{"compound": "Ca3GaAs3", "space_group": "Pnma", "method": "r2SCAN meta-GGA", "energy offset between the first and second valence bands [eV]": 0.00}
{"compound": "trigonal Te(10-10)/cubic BaZrO3(100) heterojunction", "method": "r2SCAN+rVV10 with HSE06 band edges", "valence band offset of Te with respect to BaZrO3 [eV]": 2.06, "conduction band offset of Te with respect to BaZrO3 [eV]": -2.21}
{"compound": "BaAsF5", "space_group": "No. 57", "method": "r2SCAN meta-GGA", "percent expansion of the a axis for 1% volume expansion": 0.34, "percent change in lattice parameter b per 1% change in volume": 0.45, "linear strain along c (%) per 1% increase in volume": 0.21}
{"compound": "wurtzite ZnO", "space_group": "P63mc", "system": "Ga on Zn's site next to N on O's site", "method": "PBE0", "charge-state transition level (+1/0) referenced to the VBM [eV]": 0.93}
{"compound": "BaTiO3", "space_group": "C2221", "system": "electrons", "method": "r2SCAN + spin-orbit coupling", "S (600 K, doping 1e+18 cm⁻³) [μV/K]": -578, "S (600 K, doping 1e+19 cm⁻³) [μV/K]": -381, "S (600 K, doping 1e+20 cm⁻³) [μV/K]": -198, "S (600 K, doping 1e+21 cm⁻³) [μV/K]": -109}
{"compound": "Cd4ZnTe5", "space_group": "R3m", "system": "interstitial Te", "method": "r2SCAN+rVV10 with HSE06 band edges", "charge-state transition level (+1/0) referenced to the VBM [eV]": 0.46, "charge-state transition level (+1/0) under the CBM [eV]": 1.11}
{"compound": "Mo2RuAl3", "space_group": "P63/mmc", "method": "GGA-PBEsol", "softest optical mode frequency at q = 0 (negative if unstable) [cm^-1]": 93.43, "ρph(300 K) in the ab plane [μΩ cm]": 50.35, "ρph(300 K) along c [μΩ cm]": 30.58, "electron-phonon coupling parameter": 0.398, "conduction-electron mean free path at room temperature [nm]": 4.015}
{"compound": "Hf2Y2N3 (001) surface", "space_group": "No. 12", "system": "16.4 Å film", "method": "r2SCAN+SOC", "DOS near EF (about ±0.2 eV) [states/eV per atom]": 0.412}
{"compound": "SnLa2Te", "space_group": "No. 166", "method": "HSE06 hybrid DFT", "calculated Eg [eV]": 0.0}
{"compound": "Ti5Pt6Al", "space_group": "Cmmm", "method": "r2SCAN meta-GGA", "plasma frequency ωp [eV]": 3.68, "rms Fermi velocity ⟨v_F²⟩^(1/2) [×10⁵ m/s]": 3.75, "ρλ [×10⁻¹⁶ Ω m²]": 14.9, "minimum plasma frequency [eV]": 3.65, "maximum Drude plasma frequency [eV]": 3.74, "product of resistivity and electron mean free path along the most favourable axis [×10⁻¹⁶ Ω m²]": 13.8}
{"compound": "In3Zn3Pt2PdZr3", "space_group": "No. 44", "method": "vdW-DF2", "volume [Å³ per atom]": 20}
{"compound": "Bi3CuZr5 (11-20) surface", "space_group": "No. 193", "method": "r2SCAN meta-GGA", "work function φ [eV]": 3.9}
{"compound": "Al2NiCr", "space_group": "No. 123", "method": "r2SCAN meta-GGA", "average interband contribution to Im(ε) in the 800–2500 nm range": 22}
{"compound": "MnTiO3", "space_group": "C2/m", "method": "r2SCAN+U", "calculated Eg [eV]": 2.8}
{"compound": "GaCu3Ca2", "space_group": "No. 194", "method": "r2SCAN meta-GGA", "ρ × λ (worst axis) [×10⁻¹⁶ Ω m²]": 24.6}
{"compound": "AlGaS2Se", "space_group": "No. 8", "system": "+1% biaxial strain in the (100) plane, other dimensions held", "method": "HSE12", "calculated Eg [eV]": 3.3}
{"compound": "brannerite-type zinc metavanadate", "space_group": "No. 12", "system": "conduction-band electrons", "method": "r2SCAN + spin-orbit coupling", "S (300 K, doping 1e+18 cm⁻³) [μV/K]": -781, "S (300 K, doping 1e+19 cm⁻³) [μV/K]": -583, "S (300 K, doping 1e+20 cm⁻³) [μV/K]": -385, "S (300 K, doping 1e+21 cm⁻³) [μV/K]": -194}
{"compound": "Cr4CuGeS8", "space_group": "No. 216", "method": "r2SCAN meta-GGA", "frequency of the highest phonon mode [cm^-1]": 380, "mean vibrational frequency [cm^-1]": 240, "Debye temperature from the mean lattice vibrational frequency [K]": 460, "widest gap in the phonon density of states [cm^-1]": 0, "energy of zero-point lattice vibrations [meV atom⁻¹]": 44.6, "specific heat at constant volume at 298 K [J/(g K)]": 0.515}
{"compound": "β-tellurium(VI) oxide", "system": "Sb_Te defect", "method": "r2SCAN with HSE06 band edges", "remark": "further charges may be stable", "charge-state transition level (0/−1) referenced to the VBM [eV]": 1.03, "charge-state transition level (0/−1) under the CBM [eV]": 1.90}
{"compound": "LaIn2BiTe4", "space_group": "P2/m", "system": "+3.6% biaxial strain in the (001) plane, other dimensions held", "method": "DFT-LDA", "energy relative to the unstrained structure [meV atom⁻¹]": 19.82, "average of the two in-plane principal stresses (tension taken as positive) [GPa]": 2.497}
{"compound": "Li5AuO4", "space_group": "C2/m", "method": "r2SCAN meta-GGA", "compression modulus [GPa]": 86}
{"compound": "VAuBaTe3", "space_group": "No. 11", "method": "r2SCAN+rVV10", "number of electrons in occupied 5s states per Te atom": 1.8, "occupied Te 5s band center relative to the Fermi level [eV]": -11.08, "number of electrons in occupied 5p states per Te atom": 4.8, "occupied Te 5p band center relative to the Fermi level [eV]": -2.57}
{"compound": "HfNbSn", "space_group": "I4/mmm", "system": "(100) surface, 8.0 Å film", "method": "r2SCAN meta-GGA", "mean nearest-neighbour (NN) spacing [Å]": 2.871, "slab thickness between the outermost nuclei [Å]": 6.951, "minimum atomic pair distance r_min [Å]": 2.740}
{"compound": "C14H12Br2S3", "space_group": "No. 18", "method": "r2SCAN+rVV10", "dNN(C–H) [Å]": 1.08, "first-neighbor distance r(C–C) [Å]": 1.39, "dNN(C–S) [Å]": 1.84, "dNN(C–Br) [Å]": 1.91, "first-neighbor distance r(S–S) [Å]": 2.04}
{"compound": "Hg2MgSe2S", "space_group": "No. 36", "method": "r2SCAN meta-GGA", "remark": "signs depend on the cell's orientation", "SHG coefficient d33 [pm/V]": 47.7, "SHG coefficient d32 [pm/V]": -31.4, "SHG coefficient d31 [pm/V]": -27.5}
{"compound": "V2ZrO6", "space_group": "No. 62", "method": "r2SCAN+U", "ρ_calc [g/cm3]": 5.17, "energy above the convex hull of competing phases [meV atom⁻¹]": 10}
{"compound": "NbLa2O4", "space_group": "No. 166", "method": "r2SCAN meta-GGA", "calculated Eg [eV]": 0.0}
{"compound": "Pd9Te", "space_group": "No. 65", "system": "u: 9.0, double counting: fixed, bands: pbesol, kelvin: 600", "method": "PBEsol+DMFT at 600 K with U = 9 eV and a fixed double counting", "DMFT magnetic-ion character of the band-edge states (lesser of the two edge values, 0 if there is no gap or a broad band defines it) [%]": 0.00}
{"compound": "Pr2O2Se", "space_group": "P-3m1", "method": "r2SCAN meta-GGA", "frequency of the highest phonon mode [cm^-1]": 528, "maximum longitudinal phonon frequency at the Gamma point [cm^-1]": 527, "mean vibrational frequency [cm^-1]": 233, "Debye temperature from the mean lattice vibrational frequency [K]": 447, "widest gap in the phonon density of states [cm^-1]": 41, "energy of zero-point lattice vibrations [meV atom⁻¹]": 43.3}
{"compound": "AgCuHgSnSe4", "space_group": "I-4", "method": "r2SCAN+rVV10", "dNN(Cu–Se) [Å]": 2.41, "dNN(Sn–Se) [Å]": 2.58, "dNN(Ag–Se) [Å]": 2.62, "dNN(Hg–Se) [Å]": 2.67}
{"compound": "SrCoGe", "space_group": "Pnma", "method": "r2SCAN meta-GGA", "energy above the hull (EAH) [meV atom⁻¹]": 173, "E_coh per atom [eV atom⁻¹]": 3.77, "ρ_calc [g/cm3]": 5.03}
{"compound": "CuPdTi4", "space_group": "No. 123", "method": "r2SCAN meta-GGA", "calculated Eg [eV]": 0.0}